Computed values

* Sm$_{5}$O$_{10}$Se$_{2}$Cl$_{3}$ (C2/m): DFT-r2SCAN electron effective mass 1.80 m_e
* Sn$_{2}$Ta (Fddd): DFT-r2SCAN ħω_p (intraband, unscreened) 3.64 eV, lowest bare plasma energy over all polarisations 3.25 eV, lowest plasmon energy ħω_pl 16.70 eV, solar absorptivity of the opaque material 45 %, luminous transmittance of a 10 nm thick film 22 %, width of the hyperbolic region 0.00 eV